Computed values

r²SCAN+rVV10 run on K₂HgSnSe₄ (space group I4̄2m, No. 121) finished: number of 5p electrons per tin atom in filled states = 2.1, number of 4p electrons per selenium atom in filled states = 4.8, occupied Se 4p band center relative to the valence band maximum = -1.54 eV
r2SCAN run on Co₃Ga (space group P6₃/mmc, No. 194) finished: number of 3d electrons per cobalt atom in filled states = 7.8, centroid of the occupied Co 3d PDOS (E_F = 0) = -2.79 eV, number of 4s electrons per gallium atom in filled states = 1.3, centroid of the occupied Ga 4s PDOS (E_F = 0) = -7.97 eV, number of 4p electrons per gallium atom in filled states = 2.8, centroid of the occupied Ga 4p PDOS (E_F = 0) = -4.32 eV
r2SCAN run on SrAu4In5 (space group C2/m) finished: number of 5d electrons per gold atom in filled states = 9.6, centroid of the occupied Au 5d PDOS (E_F = 0) = -4.86 eV, number of 5s electrons per indium atom in filled states = 1.3, centroid of the occupied In 5s PDOS (E_F = 0) = -5.53 eV, number of 5p electrons per indium atom in filled states = 2.2, centroid of the occupied In 5p PDOS (E_F = 0) = -3.19 eV
r²SCAN+U+rVV10 run on CsRbFe₂Cl₈ (space group C2/m, No. 12) finished: number of 3p electrons per chlorine atom in filled states = 5.6, occupied Cl 3p band center relative to the valence band maximum = -1.31 eV
r2SCAN run on tetragonal LiYF₄ finished: number of 4d electrons per yttrium atom in filled states = 0.9, occupied Y 4d band center relative to the valence band maximum = -2.02 eV, number of 2p electrons per fluorine atom in filled states = 5.6, occupied F 2p band center relative to the valence band maximum = -1.18 eV
r2SCAN run on Hf₃Ni₂Pd₂As₄ (space group Pm, No. 6) finished: number of 4s electrons per arsenic atom in filled states = 1.5, centroid of the occupied As 4s PDOS (E_F = 0) = -12.31 eV, number of 4p electrons per arsenic atom in filled states = 3.8, centroid of the occupied As 4p PDOS (E_F = 0) = -4.46 eV
r2SCAN run on Sc2CrPd9 (space group P4/mmm) finished: number of 3d electrons per scandium atom in filled states = 1.7, centroid of the occupied Sc 3d PDOS (E_F = 0) = -2.71 eV, number of 3d electrons per chromium atom in filled states = 4.8, centroid of the occupied Cr 3d PDOS (E_F = 0) = -1.77 eV, number of 4d electrons per palladium atom in filled states = 9.3, centroid of the occupied Pd 4d PDOS (E_F = 0) = -2.78 eV
r²SCAN+rVV10 run on SrIn₂As₂ (space group P6₃/mmc, No. 194) finished: number of 5s electrons per indium atom in filled states = 1.1, occupied In 5s band center relative to the valence band maximum = -6.24 eV, number of 5p electrons per indium atom in filled states = 1.8, number of 4s electrons per arsenic atom in filled states = 1.6, occupied As 4s band center relative to the valence band maximum = -11.18 eV, number of 4p electrons per arsenic atom in filled states = 4.1
r2SCAN run on Mg3Sn2 (space group R-3c) finished: number of 5s electrons per tin atom in filled states = 1.7, centroid of the occupied Sn 5s PDOS (E_F = 0) = -7.56 eV, number of 5p electrons per tin atom in filled states = 4.0, centroid of the occupied Sn 5p PDOS (E_F = 0) = -2.40 eV
r2SCAN run on RuIrGaSi (space group F4̄3m, No. 216) finished: number of 4d electrons per ruthenium atom in filled states = 7.6, centroid of the occupied Ru 4d PDOS (E_F = 0) = -3.45 eV, number of 5d electrons per iridium atom in filled states = 8.1, centroid of the occupied Ir 5d PDOS (E_F = 0) = -4.36 eV, number of 4s electrons per gallium atom in filled states = 1.0, centroid of the occupied Ga 4s PDOS (E_F = 0) = -8.94 eV
r2SCAN run on NaLi2TlCl6 (space group R3) finished: number of 6s electrons per thallium atom in filled states = 1.0, occupied Tl 6s band center relative to the valence band maximum = -5.32 eV, number of 6p electrons per thallium atom in filled states = 1.3, number of 3p electrons per chlorine atom in filled states = 5.6, occupied Cl 3p band center relative to the valence band maximum = -1.05 eV
r²SCAN+U run on KCuHfF₇ (space group Cmcm, No. 63) finished: number of 3p electrons per potassium atom in filled states = 6.0, occupied K 3p band center relative to the valence band maximum = -10.11 eV, number of 3d electrons per copper atom in filled states = 9.1, occupied Cu 3d band center relative to the valence band maximum = -2.44 eV, number of 5d electrons per hafnium atom in filled states = 1.4, occupied Hf 5d band center relative to the valence band maximum = -3.88 eV
r2SCAN run on MgCuAl (space group Amm2, No. 38) finished: number of 3d electrons per copper atom in filled states = 9.8, centroid of the occupied Cu 3d PDOS (E_F = 0) = -3.56 eV, number of 3p electrons per aluminum atom in filled states = 3.0, centroid of the occupied Al 3p PDOS (E_F = 0) = -3.70 eV
r2SCAN run on LaRhC₂ (space group P4₁, No. 76) finished: number of 5d electrons per lanthanum atom in filled states = 1.8, centroid of the occupied La 5d PDOS (E_F = 0) = -3.56 eV, number of 4f electrons per lanthanum atom in filled states = 0.2, centroid of the occupied La 4f PDOS (E_F = 0) = -2.25 eV, number of 4d electrons per rhodium atom in filled states = 8.0, centroid of the occupied Rh 4d PDOS (E_F = 0) = -2.93 eV
r²SCAN+rVV10 run on Cs₂LiCuCl₄ (space group Fddd, No. 70) finished: number of 5p electrons per cesium atom in filled states = 6.0, occupied Cs 5p band center relative to the valence band maximum = -8.43 eV, number of 3d electrons per copper atom in filled states = 9.9, occupied Cu 3d band center relative to the valence band maximum = -0.53 eV, number of 3p electrons per chlorine atom in filled states = 5.7, occupied Cl 3p band center relative to the valence band maximum = -3.59 eV
r2SCAN run on La2MgPd4As3 (space group P-4m2) finished: number of 5d electrons per lanthanum atom in filled states = 2.1, centroid of the occupied La 5d PDOS (E_F = 0) = -2.56 eV, number of 4f electrons per lanthanum atom in filled states = 0.2, centroid of the occupied La 4f PDOS (E_F = 0) = -2.02 eV, number of 4d electrons per palladium atom in filled states = 9.3, centroid of the occupied Pd 4d PDOS (E_F = 0) = -3.35 eV